crystal  symmetry  case  functional  remark  mean outward shift of the defect site's first shell of neighbours [Å]  largest shift of a host atom [Å]
tetragonal NiRu2W  P4/mmm  neutral Ni-on-W antisite defect, 32-atom host supercell  r²SCAN  -  -0.008  0.010
trigonal In2Au3PdCa2  P3m1  neutral Ca vacancy defect (14-fold site), 32-atom host supercell  r²SCAN  -  -0.093  0.575
tetragonal InNi2FeC  P4/mmm  neutral C vacancy defect, 30-atom host supercell  r²SCAN  not the ground state  -0.021  0.059